Simulation summary

SevenNet-l3i5 (machine-learned potential) run on tetragonal Ga2TaTi4V (I4/mmm), +2% equibiaxial strain in (001), other strain components zero (remark: doubtful: it relaxed to a cell whose proportions differ from the given one's by over 8%; without LO-TO splitting) finished: highest Γ-point phonon frequency = 254 1/cm